| Crystal | Symmetry | Case | Theory | Remark | Result |
|---|---|---|---|---|---|
| tetragonal Cu4 Fe1 Se4 | I-42m | - | r2SCAN | - | copper 3d occupation number per atom 9.7; DOS-weighted average of E − EF over occupied Cu 3d states -2.45 eV; iron 3d occupation number per atom 6.4; DOS-weighted average of E − EF over occupied Fe 3d states -3.76 eV; selenium 4p occupation number per atom 4.8; DOS-weighted average of E − EF over occupied Se 4p states -3.76 eV |
| trigonal Am1 Cs1 O8 S2 | P-3 | - | HSE06 | - | theoretical band gap 3.51 eV |
| CsY(SeO4)2 | P-3m1 | O vacancy, site 2d at 1/3 2/3 0.09 | r2SCAN with HSE06 band edges | further charges may be stable; The perfect crystal gains by a distortion that a defect or a carrier set off in another calculation, so it is probably unstable at 0 K, and these numbers are for the undistorted form | ε(+/2+) − Ev 0.07 eV; Ec − ε(+/2+) 6.09 eV; ε(0/+) − Ev 1.05 eV; Ec − ε(0/+) 5.11 eV |
| rhombohedral Cl9 Cs3 Sc2 | R-3c | - | r2SCAN+rVV10 | - | constant-volume specific heat (Cv, 298 K) 0.409 J/(g K) |
| beta-gallia | - | F atom occupying an O lattice site, Wyckoff 4i, x = 0.16, y = 0, z = 0.61, growth conditions giving the defect its lowest formation energy | r2SCAN with HSE06 band edges | - | defect formation energy with EF halfway between the VBM and CBM -0.92 eV |
| orthorhombic In3 Pt1 Sr1 | Pnma | - | r2SCAN | - | plasma frequency ωp 3.24 eV; vF,rms 5.84 ×10⁵ m/s; resistivity–mean free path product (ρλ) 28.9 ×10⁻¹⁶ Ω m²; lowest Drude plasma frequency 2.23 eV; maximum plasma frequency 4.39 eV; best-axis ρλ 16.4 ×10⁻¹⁶ Ω m² |
| tetragonal H4 K2 Mg1 | I4/mmm | Mg vacancy defect, atomic chemical potentials pinned by the products of host decomposition | r2SCAN with HSE06 band edges | - | defect formation energy with EF halfway between the VBM and CBM 2.63 eV |
| orthorhombic Au1 Ga1 | Cmcm | - | r2SCAN | - | reflectivity (450 nm) 61 %; reflectivity (550 nm) 59 %; reflectivity (633 nm) 56 %; reflectivity (650 nm) 55 % |
| monoclinic C3 Nb2 Ti1 | C2/m | - | r2SCAN | - | average interband dielectric loss factor ε″ over the 800–2500 nm band 14 |
| tetragonal Cd1 Ge1 Mn1 | P4/nmm | - | r2SCAN | - | volume 18.4 Å^3/atom |
| Nb3Te(111) deposited on KLaS2(0001) | - | - | r2SCAN+rVV10 | this method failed a lab check: work of separation | interface separation energy 0.79 J/m^2 |
| rhombohedral Al2 As3 In5 P4 | R3m | +1.6% (0001) biaxial strain | PET-OMAD-S+D3(BJ) (machine-learned potential) | - | lowest q = 0 optical phonon frequency ν_opt (minus sign if imaginary) 28.17 cm-1 |
| trigonal Gd1 O8 Se2 Tl1 | P-3m1 | - | r2SCAN | - | Tl-site Vzz -2.57 ×10²¹ V/m²; ηQ(Tl) 0.00; Gd-site Vzz -3.53 ×10²¹ V/m²; ηQ(Gd) 0.00; Gd quadrupolar coupling constant CQ (absolute value) 109 MHz; highest Gd NQR frequency 54.3 MHz |
| monoclinic Ba1 O3 Pb2 | C2/c | - | r2SCAN | - | average electronic part of the relative permittivity 5.060; n∞ (orientational average) 2.249 |
| tetragonal C12H16AgBF4N4O2 | P-4 | - | HSE06 | - | theoretical band gap 6.60 eV |
| orthorhombic As1 Mn1 Pd1 | Pnma | - | r2SCAN | - | As quadrupolar coupling constant CQ (absolute value) 22.3 MHz; highest As NQR frequency 11.4 MHz |